crystal & symmetry & system & theory & remark & result \\
\hline
monoclinic zirconium dioxide & - & Al_Zr-C_O & PBE0 & - & transition level ε(3+/2+) measured from the VBM 3.51 eV; transition level ε(2+/+) measured from the VBM 3.68 eV; transition level ε(+/3-) measured from the VBM 4.00 eV \\
Pd₃CuAg₂ & Cmmm, No. 65 & - & r2SCAN meta-GGA & - & orbital-resolved DOS at E_F for Pd 4d (eV⁻¹ per Pd atom) 0.48; orbital-resolved DOS at E_F for Cu 3d (eV⁻¹ per Cu atom) 0.20; orbital-resolved DOS at E_F for Ag 4d (eV⁻¹ per Ag atom) 0.069 \\
FePd₂ & I4/mmm, No. 139 & - & r2SCAN meta-GGA & - & incompressibility 178 GPa \\
InSiP₃ & Pnma, No. 62 & at 600 K & r2SCAN meta-GGA & - & wavenumber below which modes carry 50% of the heat in a polycrystal with 100 nm grains 100 cm^-1; wavenumber below which modes carry 90% of the heat in a polycrystal with 100 nm grains 243 cm^-1 \\
Na₄MnPu₃S₈ & R3̄m, No. 166 & - & r2SCAN meta-GGA & - & average Bader volume per Na atom 9.4 Å³; average Bader volume per Mn atom 12.5 Å³; average Bader volume per Pu atom 19.6 Å³; average Bader volume per S atom 31.6 Å³ \\
HgIn2Ga2Cl6 & P-1 & - & r2SCAN+rVV10 & - & electric field gradient V_zz at In -4.11 ×10²¹ V/m²; In quadrupolar asymmetry parameter η_Q 0.99; magnitude of the In quadrupole coupling constant 76.8 MHz; frequency of the uppermost In NQR line 11.7 MHz; electric field gradient V_zz at Ga -10.3 ×10²¹ V/m²; Ga quadrupolar asymmetry parameter η_Q 0.33 \\
La₂MnRh₃Ge₄ & P4̄m2, No. 115 & neutral V_La, La-rich & r2SCAN meta-GGA & - & energy of formation with atoms fixed at their unrelaxed positions 4.14 eV; net magnetic moment change Δμ 0.0 μB \\
Ag₅Pb₂O₆ & P3̄1m, No. 162 & - & r2SCAN meta-GGA & - & density of states N(E) averaged over approximately E_F ± 0.4 eV 0.104 states/eV per atom \\
GaSiSe & R-3m & at 300 K & r2SCAN+rVV10 & - & wavenumber below which modes carry 50% of the heat in a polycrystal with 100 nm grains 78 cm^-1; wavenumber below which modes carry 90% of the heat in a polycrystal with 100 nm grains 183 cm^-1 \\
AlGa₃N₄(010) [wurtzite (11-20)]/Sr₃BiN(100) stack & - & - & r2SCAN+rVV10 & - & interface separation energy 1.46 J m⁻²; shortest film–substrate distance 1.86 Å; interface dipole potential 1.84 eV \\
ZrIr₂SSe₅ & Cm, No. 8 & at 3 GPa & r2SCAN+rVV10 & without LO-TO splitting & top zone-centre optical mode 347 cm^-1 \\
PdTeBr2 & P21/m & - & PBEsol+DMFT & - & maximum dynamically screened moment of a d shell in the paramagnetic state 0.020 μB; instantaneous d-shell moment (maximum over sites) 0.751 μB \\